{"compound": "Re6P13", "space_group": "R-3", "method": "r²SCAN", "Fermi-level DOS projected onto Re 5d orbitals (per eV per Re atom)": 0.84, "Fermi-level DOS projected onto P 3p orbitals (per eV per P atom)": 0.13}
{"compound": "Sc4MgRhGa2", "space_group": "R-3m", "method": "r²SCAN", "Fermi-level DOS projected onto Sc 3d orbitals (per eV per Sc atom)": 0.57, "Fermi-level DOS projected onto Rh 4d orbitals (per eV per Rh atom)": 0.50, "Fermi-level DOS projected onto Ga 4s orbitals (per eV per Ga atom)": 0.024, "Fermi-level DOS projected onto Ga 4p orbitals (per eV per Ga atom)": 0.26}
{"compound": "U2Co3Ge", "space_group": "P6_3/mmc", "method": "r²SCAN", "Fermi-level DOS projected onto U 6d orbitals (per eV per U atom)": 0.28, "Fermi-level DOS projected onto U 5f orbitals (per eV per U atom)": 1.72, "Fermi-level DOS projected onto Co 3d orbitals (per eV per Co atom)": 0.49, "Fermi-level DOS projected onto Ge 4s orbitals (per eV per Ge atom)": 0.014, "Fermi-level DOS projected onto Ge 4p orbitals (per eV per Ge atom)": 0.20}
{"compound": "Mn2Ga5", "space_group": "P4/mbm", "method": "r²SCAN", "Fermi-level DOS projected onto Mn 3d orbitals (per eV per Mn atom)": 0.64, "Fermi-level DOS projected onto Ga 4s orbitals (per eV per Ga atom)": 0.050, "Fermi-level DOS projected onto Ga 4p orbitals (per eV per Ga atom)": 0.17}
{"compound": "Sc6HfIn", "space_group": "P4/mmm", "method": "r²SCAN", "Fermi-level DOS projected onto Sc 3d orbitals (per eV per Sc atom)": 0.79, "Fermi-level DOS projected onto Hf 5d orbitals (per eV per Hf atom)": 1.30, "Fermi-level DOS projected onto In 5s orbitals (per eV per In atom)": 0.011, "Fermi-level DOS projected onto In 5p orbitals (per eV per In atom)": 0.14}
{"compound": "CaAuZnGa2", "space_group": "Imm2", "method": "r²SCAN", "Fermi-level DOS projected onto Ca 3d orbitals (per eV per Ca atom)": 0.37, "Fermi-level DOS projected onto Au 5d orbitals (per eV per Au atom)": 0.081, "Fermi-level DOS projected onto Zn 3d orbitals (per eV per Zn atom)": 0.013, "Fermi-level DOS projected onto Ga 4s orbitals (per eV per Ga atom)": 0.042, "Fermi-level DOS projected onto Ga 4p orbitals (per eV per Ga atom)": 0.44}
{"compound": "LaNi2Ge2", "space_group": "I4/mmm", "method": "r²SCAN", "Fermi-level DOS projected onto La 5d orbitals (per eV per La atom)": 0.87, "Fermi-level DOS projected onto La 4f orbitals (per eV per La atom)": 0.073, "Fermi-level DOS projected onto Ni 3d orbitals (per eV per Ni atom)": 0.95, "Fermi-level DOS projected onto Ge 4s orbitals (per eV per Ge atom)": 0.042, "Fermi-level DOS projected onto Ge 4p orbitals (per eV per Ge atom)": 0.44}
{"compound": "Y3CoGe2", "space_group": "Pnma", "method": "r²SCAN", "Fermi-level DOS projected onto Y 4d orbitals (per eV per Y atom)": 0.44, "Fermi-level DOS projected onto Co 3d orbitals (per eV per Co atom)": 0.77, "Fermi-level DOS projected onto Ge 4s orbitals (per eV per Ge atom)": 0.007, "Fermi-level DOS projected onto Ge 4p orbitals (per eV per Ge atom)": 0.19}
{"compound": "CaIr3Ga4", "space_group": "P4/mmm", "method": "r²SCAN", "Fermi-level DOS projected onto Ca 3d orbitals (per eV per Ca atom)": 0.15, "Fermi-level DOS projected onto Ir 5d orbitals (per eV per Ir atom)": 0.55, "Fermi-level DOS projected onto Ga 4s orbitals (per eV per Ga atom)": 0.038, "Fermi-level DOS projected onto Ga 4p orbitals (per eV per Ga atom)": 0.31}
{"compound": "La2In2Sn", "space_group": "C2/m", "method": "r²SCAN", "Fermi-level DOS projected onto La 5d orbitals (per eV per La atom)": 0.26, "Fermi-level DOS projected onto La 4f orbitals (per eV per La atom)": 0.027, "Fermi-level DOS projected onto In 5s orbitals (per eV per In atom)": 0.006, "Fermi-level DOS projected onto In 5p orbitals (per eV per In atom)": 0.078, "Fermi-level DOS projected onto Sn 5s orbitals (per eV per Sn atom)": 0.006, "Fermi-level DOS projected onto Sn 5p orbitals (per eV per Sn atom)": 0.055}
{"compound": "Nb2C", "space_group": "Pnnm", "method": "r²SCAN", "Fermi-level DOS projected onto Nb 4d orbitals (per eV per Nb atom)": 0.48, "Fermi-level DOS projected onto C 2p orbitals (per eV per C atom)": 0.079}
{"compound": "Hf3Mn2Cu", "space_group": "P4/mmm", "method": "r²SCAN", "Fermi-level DOS projected onto Hf 5d orbitals (per eV per Hf atom)": 0.75, "Fermi-level DOS projected onto Mn 3d orbitals (per eV per Mn atom)": 0.96, "Fermi-level DOS projected onto Cu 3d orbitals (per eV per Cu atom)": 0.12}
{"compound": "La2YSnO", "space_group": "P4/mmm", "method": "r²SCAN", "Fermi-level DOS projected onto La 5d orbitals (per eV per La atom)": 0.91, "Fermi-level DOS projected onto La 4f orbitals (per eV per La atom)": 0.18, "Fermi-level DOS projected onto Y 4d orbitals (per eV per Y atom)": 0.90, "Fermi-level DOS projected onto Sn 5s orbitals (per eV per Sn atom)": 0.029, "Fermi-level DOS projected onto Sn 5p orbitals (per eV per Sn atom)": 0.35, "Fermi-level DOS projected onto O 2p orbitals (per eV per O atom)": 0.052}
{"compound": "Pt2AuZn7", "space_group": "P3m1", "method": "r²SCAN", "Fermi-level DOS projected onto Pt 5d orbitals (per eV per Pt atom)": 0.17, "Fermi-level DOS projected onto Au 5d orbitals (per eV per Au atom)": 0.053, "Fermi-level DOS projected onto Zn 3d orbitals (per eV per Zn atom)": 0.007}
{"compound": "SrNiRhAs2", "space_group": "I-4m2", "method": "r²SCAN", "Fermi-level DOS projected onto Sr 4d orbitals (per eV per Sr atom)": 0.44, "Fermi-level DOS projected onto Ni 3d orbitals (per eV per Ni atom)": 1.04, "Fermi-level DOS projected onto Rh 4d orbitals (per eV per Rh atom)": 1.00, "Fermi-level DOS projected onto As 4s orbitals (per eV per As atom)": 0.031, "Fermi-level DOS projected onto As 4p orbitals (per eV per As atom)": 0.49}
{"compound": "MgZr4C3", "space_group": "R-3m", "method": "r²SCAN", "Fermi-level DOS projected onto Zr 4d orbitals (per eV per Zr atom)": 0.43, "Fermi-level DOS projected onto C 2p orbitals (per eV per C atom)": 0.058}
{"compound": "Co2CrGe", "space_group": "Fm-3m", "method": "r²SCAN", "Fermi-level DOS projected onto Co 3d orbitals (per eV per Co atom)": 0.28, "Fermi-level DOS projected onto Cr 3d orbitals (per eV per Cr atom)": 1.15, "Fermi-level DOS projected onto Ge 4s orbitals (per eV per Ge atom)": 0.025, "Fermi-level DOS projected onto Ge 4p orbitals (per eV per Ge atom)": 0.14}
{"compound": "Pd12Cu6Se", "space_group": "R-3", "method": "r²SCAN", "Fermi-level DOS projected onto Pd 4d orbitals (per eV per Pd atom)": 1.00, "Fermi-level DOS projected onto Cu 3d orbitals (per eV per Cu atom)": 0.26, "Fermi-level DOS projected onto Se 4p orbitals (per eV per Se atom)": 0.57}
{"compound": "Zr6CoZn", "space_group": "I4/mmm", "method": "r²SCAN", "Fermi-level DOS projected onto Zr 4d orbitals (per eV per Zr atom)": 0.83, "Fermi-level DOS projected onto Co 3d orbitals (per eV per Co atom)": 0.28, "Fermi-level DOS projected onto Zn 3d orbitals (per eV per Zn atom)": 0.017}
{"compound": "In3GaBi", "space_group": "P2_1/m", "method": "r2SCAN+rVV10", "Fermi-level DOS projected onto In 5s orbitals (per eV per In atom)": 0.11, "Fermi-level DOS projected onto In 5p orbitals (per eV per In atom)": 0.22, "Fermi-level DOS projected onto Ga 4s orbitals (per eV per Ga atom)": 0.072, "Fermi-level DOS projected onto Ga 4p orbitals (per eV per Ga atom)": 0.24, "Fermi-level DOS projected onto Bi 6s orbitals (per eV per Bi atom)": 0.042, "Fermi-level DOS projected onto Bi 6p orbitals (per eV per Bi atom)": 0.33}
{"compound": "BaFeP", "space_group": "P4/nmm", "method": "r2SCAN+rVV10", "Fermi-level DOS projected onto Ba 5d orbitals (per eV per Ba atom)": 0.70, "Fermi-level DOS projected onto Fe 3d orbitals (per eV per Fe atom)": 0.75, "Fermi-level DOS projected onto P 3p orbitals (per eV per P atom)": 0.11}